Simulation summary

an optimally tuned hybrid (PBE-based) gives orthorhombic SiAs2 in Pbam a tuned percentage of short-range HF exchange of 27.0 % and a Wannier spread Ω of the orbital used for tuning of 4.17 Å².

an optimally tuned hybrid (PBE-based) gives As2Te2Se in R-3m a tuned percentage of short-range HF exchange of 16.1 % and a Wannier spread Ω of the orbital used for tuning of 5.05 Å².

an optimally tuned hybrid (PBE-based) predicts that orthorhombic SrGeO₂ in Pmmn has a tuned percentage of short-range HF exchange of 30.7 % and a Wannier spread Ω of the orbital used for tuning of 2.99 Å².

an optimally tuned hybrid (PBE-based) gives monoclinic Ca₂Cd₂P₃ in C2/m a tuned percentage of short-range HF exchange of 20.0 % and a Wannier spread Ω of the orbital used for tuning of 3.58 Å².